Computed values

1. Mg2Sn2AsP3 in C2: r²SCAN+rVV10 second-order elastic constant C46 1.4 GPa
2. Cs2Bi2Ga2O7 in P-3m1: r2SCAN meta-GGA average Bader volume per Cs atom 34.2 Å3, average Bader volume per Bi atom 29.8 Å3, average Bader volume per Ga atom 9.3 Å3, average Bader volume per O atom 17.6 Å3
3. Fe2Y in P6_3/mmc, no. 194: r2SCAN meta-GGA K0 83 GPa
4. CaVxMn1−xO3 (x = 0.25) in Pnma, no. 62, chemically disordered alloy: r²SCAN+U mixing energy -5.0 meV/atom, interaction parameter Ω -0.132 eV per shared site, volumetric mass density 4.47 g/cm³, volume expansion relative to Vegard's rule 1.3 %
5. Lu3Ni6Si2 in Im-3m: r2SCAN meta-GGA reflectivity (450 nm) 52 %, reflectivity (550 nm) 65 %, reflectivity (633 nm) 69 %, reflectivity (650 nm) 69 %
6. HoSeO3Cl in Pnma, no. 62, at T = 600 K: r2SCAN meta-GGA κ_lat (a axis) 0.67 W/mK, lattice thermal conductivity along [010] 1.8 W/mK, lattice thermal conductivity along [001] 1.1 W/mK
7. Sn2GaMg in P4/mmm, no. 123: r2SCAN meta-GGA K0 51 GPa
8. HfSc2N2 in Immm, no. 71: PET-OMat-S (machine-learned potential) VRH shear modulus G 96.37 GPa, Young's modulus (Voigt–Reuss–Hill average) 236.8 GPa, isotropic Poisson ratio (VRH) 0.229, longitudinal wave speed cL in a polycrystal 6.262 km/s, transverse acoustic velocity vT in polycrystalline form 3.714 km/s, θD from the mean sound velocity 507.0 K
9. PdRuO2 in R-3m, no. 166: PET-OMAD-S (machine-learned potential) (remark: without LO-TO splitting) top zone-centre optical mode 662 cm-1
10. SiP, two-dimensional crystal: HSE06+D3 VBM depth below vacuum 6.5 eV
11. Au5Pt5Ba2 in Pmmm, no. 47: r2SCAN meta-GGA theoretical SOC-corrected band gap 0.00 eV
12. Cs2Na2TiTe4 in C222: r²SCAN+rVV10 shifted to the HSE06 gap index of refraction for a-polarized light (589 nm) 2.59, b-axis refractive index at 589 nm 2.58, n (E ∥ c, λ = 589 nm) 2.42